Computed values

Compound, Theory, Result
2D heterostructure MgBr2/ZrS3, r2SCAN+rVV10 with HSE06 band edges, conduction band offset Ec(MgBr2) − Ec(ZrS3) 2.47 eV
2D heterostructure antimonene/ZrNBr, r2SCAN+rVV10 with HSE06 band edges, conduction band offset Ec(antimonene) − Ec(ZrNBr) 1.067 eV
2D heterostructure MoTeSe/Bi2Te3, r2SCAN+rVV10 with HSE06 band edges, conduction band offset Ec(MoTeSe) − Ec(Bi2Te3) 0.827 eV
2D heterostructure MgAl2S4/PdSe2, r2SCAN+rVV10 with HSE06 band edges, conduction band offset Ec(MgAl2S4) − Ec(PdSe2) 0.748 eV